First-principles data

[r2SCAN] tetragonal Ti10AuSb5 (#97): real part of the dielectric constant at a wavelength of 633 nm = -0.54, absorptive part ε2 of the complex permittivity for 633 nm light = 14
[r2SCAN] monoclinic Ag2Al (#11): real part of the dielectric constant at a wavelength of 633 nm = -14, absorptive part ε2 of the complex permittivity for 633 nm light = 20
[r2SCAN] CaLaAu2 (P21/m): real part of the dielectric constant at a wavelength of 633 nm = -6.8, absorptive part ε2 of the complex permittivity for 633 nm light = 11
[r2SCAN] tetragonal BaCa2Mg (#139): real part of the dielectric constant at a wavelength of 633 nm = -6.4, absorptive part ε2 of the complex permittivity for 633 nm light = 5.1
[r2SCAN] orthorhombic TaNiPt4 (#65): real part of the dielectric constant at a wavelength of 633 nm = -6.0, absorptive part ε2 of the complex permittivity for 633 nm light = 37
[r2SCAN] AgIn2 (Cmmm): real part of the dielectric constant at a wavelength of 633 nm = -29, absorptive part ε2 of the complex permittivity for 633 nm light = 22
[r2SCAN] tetragonal Fe2Zn3 (#139): real part of the dielectric constant at a wavelength of 633 nm = -6.7, absorptive part ε2 of the complex permittivity for 633 nm light = 16
[r2SCAN] tetragonal V2Ir9Pt (#123): real part of the dielectric constant at a wavelength of 633 nm = -15, absorptive part ε2 of the complex permittivity for 633 nm light = 44
[r2SCAN] orthorhombic Sc3CoC4 (#71): real part of the dielectric constant at a wavelength of 633 nm = 4.2, absorptive part ε2 of the complex permittivity for 633 nm light = 19
[r2SCAN] monoclinic Ca2Pt2Sn (#15): real part of the dielectric constant at a wavelength of 633 nm = -0.05, absorptive part ε2 of the complex permittivity for 633 nm light = 15
[r2SCAN] tetragonal ZrRh5P (#123): real part of the dielectric constant at a wavelength of 633 nm = 6.7, absorptive part ε2 of the complex permittivity for 633 nm light = 20
[r2SCAN] monoclinic Ba3Rh2In4 (#12): real part of the dielectric constant at a wavelength of 633 nm = -3.1, absorptive part ε2 of the complex permittivity for 633 nm light = 14
[r2SCAN] orthorhombic AgSc6S4 (#63): real part of the dielectric constant at a wavelength of 633 nm = -5.0, absorptive part ε2 of the complex permittivity for 633 nm light = 11
[r2SCAN] orthorhombic Th2Zn2In (#65): real part of the dielectric constant at a wavelength of 633 nm = -11, absorptive part ε2 of the complex permittivity for 633 nm light = 34
[r2SCAN] tetragonal SrPdSn2Ge (#107): real part of the dielectric constant at a wavelength of 633 nm = 4.1, absorptive part ε2 of the complex permittivity for 633 nm light = 23
[r2SCAN] La3Au2Sn4 (C2/m): real part of the dielectric constant at a wavelength of 633 nm = 3.3, absorptive part ε2 of the complex permittivity for 633 nm light = 17
[r2SCAN] orthorhombic Ca5Sn (#65): real part of the dielectric constant at a wavelength of 633 nm = -3.3, absorptive part ε2 of the complex permittivity for 633 nm light = 11
[r2SCAN] AuAs2Te (P2/m): real part of the dielectric constant at a wavelength of 633 nm = -25, absorptive part ε2 of the complex permittivity for 633 nm light = 17
[r2SCAN] rhombohedral Sc4IrCu2Al (#166): real part of the dielectric constant at a wavelength of 633 nm = 0.85, absorptive part ε2 of the complex permittivity for 633 nm light = 16
[r2SCAN] trigonal MgZrAu2Zn2 (#164): real part of the dielectric constant at a wavelength of 633 nm = 0.55, absorptive part ε2 of the complex permittivity for 633 nm light = 15
[r2SCAN] AlTi4N3 MAX phase: real part of the dielectric constant at a wavelength of 633 nm = -10, absorptive part ε2 of the complex permittivity for 633 nm light = 30
[r2SCAN] tetragonal HfNi2Ir (#123): real part of the dielectric constant at a wavelength of 633 nm = 18, absorptive part ε2 of the complex permittivity for 633 nm light = 30
[r2SCAN] Zr3TiN (Pm-3m): real part of the dielectric constant at a wavelength of 633 nm = -0.64, absorptive part ε2 of the complex permittivity for 633 nm light = 16
[r2SCAN] rhombohedral CuSn2SeS3 (#166): real part of the dielectric constant at a wavelength of 633 nm = 8.4, absorptive part ε2 of the complex permittivity for 633 nm light = 5.2